Calculated properties

Formula  Symmetry  Method  Remark  Result
TaNbO5 (tantalum niobium oxide)  I4mm  DFT (PBEsol)  -  volume of the conventional unit cell (Z = 2) 263.0 Å³
WZr2S2Se4  P3m1  GFN1-xTB (tight binding)  doubtful: it relaxed to a cell whose proportions differ from the given one's by over 8%  volume of the conventional unit cell 197.1 Å³; number of formula units Z 1; volume per atom 21.90 Å³
InGaSeS  P-3m1  vdW-DF3-opt2  -  volume of the conventional unit cell 205.5 Å³; number of formula units Z 2
InAlGa2P4 (indium aluminum gallium phosphide)  Cm  DFT (PBE)  -  volume of the conventional unit cell 354.7 Å³; number of atoms in the cell 16
V2GeC  P63/mmc  DFT-LDA  -  volume of the conventional unit cell 90.00 Å³; number of atoms in the cell 8
TiZrS2Se2  P3m1  rev-vdW-DF2  -  volume of the conventional unit cell 133.7 Å³; number of formula units Z 1
Zr3Te4 (zirconium telluride)  P63/m  r2SCAN+rVV10  -  volume of the conventional unit cell (Z = 2) 420.4 Å³
Fe6Ge2Si  P-62m  r2SCAN meta-GGA  -  volume of the conventional unit cell 109.4 Å³; number of formula units Z 1; volume per atom 12.15 Å³
indium arsenide  -  PBE+D3(BJ)  -  volume of the conventional unit cell 228.6 Å³; number of atoms in the cell 8
CsMgSbCl6  P312  r2SCAN meta-GGA  -  volume of the conventional unit cell 308.1 Å³; number of formula units Z 1
Cs2Li2RhO4 (cesium lithium rhodium oxide)  Immm  DFT (PBEsol)  -  volume of the conventional unit cell (18 atoms) 281.7 Å³
MgTaPd2  Cmmm  DFT (PBEsol)  -  volume of the conventional unit cell 251.1 Å³; number of atoms in the cell 16; volume per atom 15.69 Å³